| crystal | symmetry | method | result |
|---|---|---|---|
| Ir2Li6Ge | R-3m | r2SCAN meta-GGA | principal component of the electric field gradient at the lithium site 0.19 ×10²¹ V/m²; η_Q(Li) 0.19; unsigned quadrupole coupling constant (QCC) of Li 0.184 MHz; highest pure quadrupole resonance frequency of lithium 0.093 MHz; principal component of the electric field gradient at the germanium site -18.5 ×10²¹ V/m²; η_Q(Ge) 0.00 |
| Fe2CoTlBr8 | P1 | r2SCAN+U+rVV10 | principal component of the electric field gradient at the thallium site -10.1 ×10²¹ V/m²; η_Q(Tl) 0.25; principal component of the electric field gradient at the cobalt site 7.89 ×10²¹ V/m²; η_Q(Co) 0.12; unsigned quadrupole coupling constant (QCC) of Co 80.1 MHz; highest pure quadrupole resonance frequency of cobalt 17.1 MHz |
| CsLa2AgSe4 | Cmcm | r2SCAN+rVV10 | principal component of the electric field gradient at the cesium site -1.98 ×10²¹ V/m²; η_Q(Cs) 0.01; unsigned quadrupole coupling constant (QCC) of Cs 0.164 MHz; highest pure quadrupole resonance frequency of cesium 0.035 MHz; principal component of the electric field gradient at the silver site -3.73 ×10²¹ V/m²; η_Q(Ag) 0.32 |
| CoSr2LiN2 | P42/mnm | r2SCAN meta-GGA | principal component of the electric field gradient at the lithium site -0.67 ×10²¹ V/m²; η_Q(Li) 0.06; unsigned quadrupole coupling constant (QCC) of Li 0.648 MHz; highest pure quadrupole resonance frequency of lithium 0.324 MHz; principal component of the electric field gradient at the strontium site -7.72 ×10²¹ V/m²; η_Q(Sr) 0.00 |
| PtRhFeTi | I-4m2 | r2SCAN meta-GGA | principal component of the electric field gradient at the rhodium site 7.14 ×10²¹ V/m²; η_Q(Rh) 0.00 |
| CuYSrTe2S | Cmcm | r2SCAN+rVV10 | principal component of the electric field gradient at the strontium site -0.42 ×10²¹ V/m²; η_Q(Sr) 0.71; unsigned quadrupole coupling constant (QCC) of Sr 3.12 MHz; highest pure quadrupole resonance frequency of strontium 0.498 MHz; principal component of the electric field gradient at the yttrium site -1.25 ×10²¹ V/m²; η_Q(Y) 0.71 |
| FeLaPoO6 | P-31c | r2SCAN+U | principal component of the electric field gradient at the polonium site 5.46 ×10²¹ V/m²; η_Q(Po) 0.00; principal component of the electric field gradient at the oxygen site 10.4 ×10²¹ V/m²; η_Q(O) 0.45; unsigned quadrupole coupling constant (QCC) of O 6.44 MHz; highest pure quadrupole resonance frequency of oxygen 1.86 MHz |
| HfPa2Na2Se6 | C2/m | r2SCAN+rVV10 | principal component of the electric field gradient at the sodium site -0.18 ×10²¹ V/m²; η_Q(Na) 0.01; unsigned quadrupole coupling constant (QCC) of Na 0.460 MHz; highest pure quadrupole resonance frequency of sodium 0.230 MHz; principal component of the electric field gradient at the hafnium site 5.23 ×10²¹ V/m²; η_Q(Hf) 0.75 |
| Hf2GaTe4 | C2/m | r2SCAN+rVV10 | principal component of the electric field gradient at the gallium site -0.67 ×10²¹ V/m²; η_Q(Ga) 0.06; unsigned quadrupole coupling constant (QCC) of Ga 2.75 MHz; highest pure quadrupole resonance frequency of gallium 1.38 MHz; principal component of the electric field gradient at the hafnium site -9.55 ×10²¹ V/m²; η_Q(Hf) 0.00 |
| Pb3Pa2Se8 | C2/m | r2SCAN+rVV10 | principal component of the electric field gradient at the protactinium site 21.8 ×10²¹ V/m²; η_Q(Pa) 0.96 |
| La2CaBaSe4 | P2/m | r2SCAN+rVV10 | principal component of the electric field gradient at the barium site 2.22 ×10²¹ V/m²; η_Q(Ba) 0.55; unsigned quadrupole coupling constant (QCC) of Ba 12.7 MHz; highest pure quadrupole resonance frequency of barium 6.64 MHz; principal component of the electric field gradient at the calcium site 0.26 ×10²¹ V/m²; η_Q(Ca) 0.69 |
| AgFeSe2O6 | Pna21 | r2SCAN+U | principal component of the electric field gradient at the silver site -6.49 ×10²¹ V/m²; η_Q(Ag) 0.99; principal component of the electric field gradient at the iron site -1.56 ×10²¹ V/m²; η_Q(Fe) 0.35 |